Crystal; Theory; Remark; Result
non-crystalline Si₀.₅₆La₀.₃₆Al₀.₀₈O₁.₄₀₇N₀.₂₄₈; r2SCAN+rVV10; a learned potential made the glass; "harmonic phonon specific heat at 500 K 0.588 J/(g K); harmonic phonon specific heat at 600 K 0.617 J/(g K)"
non-crystalline 74ZnO–15MgO–11ZrO₂ (mol%); r2SCAN+rVV10; a learned potential made the glass; "harmonic phonon specific heat at 500 K 0.602 J/(g K); harmonic phonon specific heat at 600 K 0.618 J/(g K)"
amorphous Fe58B24Co18; r2SCAN; a learned potential made the glass; "harmonic phonon specific heat at 100 K 0.224 J/(g K); harmonic phonon specific heat at 150 K 0.328 J/(g K); harmonic phonon specific heat at 200 K 0.393 J/(g K); harmonic phonon specific heat at 250 K 0.434 J/(g K); harmonic phonon specific heat at 300 K 0.462 J/(g K); harmonic phonon specific heat at 400 K 0.495 J/(g K)"
non-crystalline Hf₀.₇Al₀.₂₂Zr₀.₀₈O₁.₁₅N₀.₄₉₃; r2SCAN+rVV10; a learned potential made the glass; "harmonic phonon specific heat at 500 K 0.356 J/(g K); harmonic phonon specific heat at 600 K 0.369 J/(g K)"
non-crystalline C₆₅H₂₁Si₁₄ (mass density 1.864 g cm⁻³); r2SCAN+rVV10; a learned potential made the glass; "harmonic phonon specific heat at 100 K 0.223 J/(g K); harmonic phonon specific heat at 150 K 0.392 J/(g K); harmonic phonon specific heat at 200 K 0.559 J/(g K); harmonic phonon specific heat at 250 K 0.717 J/(g K); harmonic phonon specific heat at 300 K 0.863 J/(g K); harmonic phonon specific heat at 400 K 1.11 J/(g K)"
non-crystalline Ge₁₈Sn₁₃Sb₆Se₆₃; r2SCAN+rVV10; a learned potential made the glass; "harmonic phonon specific heat at 500 K 0.286 J/(g K); harmonic phonon specific heat at 600 K 0.288 J/(g K)"
non-crystalline 70.5SiO₂–10.4CaO–13.2Na₂O–5.9MgO (mol%); r2SCAN+rVV10; a learned potential made the glass; "harmonic phonon specific heat at 100 K 0.322 J/(g K); harmonic phonon specific heat at 150 K 0.481 J/(g K); harmonic phonon specific heat at 200 K 0.605 J/(g K); harmonic phonon specific heat at 250 K 0.705 J/(g K); harmonic phonon specific heat at 300 K 0.786 J/(g K); harmonic phonon specific heat at 400 K 0.906 J/(g K)"
non-crystalline 38.9Ta₂O₅–34.7WO₃–26.4GeO₂ (mol%); r2SCAN+rVV10; a learned potential made the glass; "harmonic phonon specific heat at 100 K 0.139 J/(g K); harmonic phonon specific heat at 150 K 0.202 J/(g K); harmonic phonon specific heat at 200 K 0.251 J/(g K); harmonic phonon specific heat at 250 K 0.288 J/(g K); harmonic phonon specific heat at 300 K 0.317 J/(g K); harmonic phonon specific heat at 400 K 0.355 J/(g K)"
non-crystalline P₁₀Se₈₀Te₁₀; r2SCAN+rVV10; a learned potential made the glass; "harmonic phonon specific heat at 100 K 0.223 J/(g K); harmonic phonon specific heat at 150 K 0.261 J/(g K); harmonic phonon specific heat at 200 K 0.280 J/(g K); harmonic phonon specific heat at 250 K 0.291 J/(g K); harmonic phonon specific heat at 300 K 0.298 J/(g K); harmonic phonon specific heat at 400 K 0.305 J/(g K)"
non-crystalline Si₈₉C₆N₅ (mass density 2.272 g cm⁻³); r2SCAN+rVV10; a learned potential made the glass; "harmonic phonon specific heat at 500 K 0.855 J/(g K); harmonic phonon specific heat at 600 K 0.880 J/(g K)"
non-crystalline 80TeO₂–15Li₂O–5Nb₂O₅ (mol%); r2SCAN+rVV10; a learned potential made the glass; "harmonic phonon specific heat at 100 K 0.199 J/(g K); harmonic phonon specific heat at 150 K 0.282 J/(g K); harmonic phonon specific heat at 200 K 0.344 J/(g K); harmonic phonon specific heat at 250 K 0.390 J/(g K); harmonic phonon specific heat at 300 K 0.424 J/(g K); harmonic phonon specific heat at 400 K 0.468 J/(g K)"
non-crystalline 41.9Al₂O₃–29.1La₂O₃–29.1BaO (mol%); r2SCAN+rVV10; a learned potential made the glass; "harmonic phonon specific heat at 100 K 0.193 J/(g K); harmonic phonon specific heat at 150 K 0.276 J/(g K); harmonic phonon specific heat at 200 K 0.340 J/(g K); harmonic phonon specific heat at 250 K 0.388 J/(g K); harmonic phonon specific heat at 300 K 0.424 J/(g K); harmonic phonon specific heat at 400 K 0.472 J/(g K)"
non-crystalline B₅₀C₅₀ (mass density 2.099 g cm⁻³); r2SCAN+rVV10; a learned potential made the glass; "harmonic phonon specific heat at 500 K 1.51 J/(g K); harmonic phonon specific heat at 600 K 1.67 J/(g K)"
amorphous Sb60S40; r2SCAN+rVV10; a learned potential made the glass; "harmonic phonon specific heat at 500 K 0.285 J/(g K); harmonic phonon specific heat at 600 K 0.286 J/(g K)"
a-Co₇₂Fe₁₈B₁₀; r2SCAN; a learned potential made the glass; "harmonic phonon specific heat at 100 K 0.233 J/(g K); harmonic phonon specific heat at 150 K 0.321 J/(g K); harmonic phonon specific heat at 200 K 0.369 J/(g K); harmonic phonon specific heat at 250 K 0.398 J/(g K); harmonic phonon specific heat at 300 K 0.416 J/(g K); harmonic phonon specific heat at 400 K 0.435 J/(g K)"
amorphous Ge25Si6Te41Se28; r2SCAN+rVV10; a learned potential made the glass; "harmonic phonon specific heat at 100 K 0.191 J/(g K); harmonic phonon specific heat at 150 K 0.222 J/(g K); harmonic phonon specific heat at 200 K 0.237 J/(g K); harmonic phonon specific heat at 250 K 0.246 J/(g K); harmonic phonon specific heat at 300 K 0.251 J/(g K); harmonic phonon specific heat at 400 K 0.257 J/(g K)"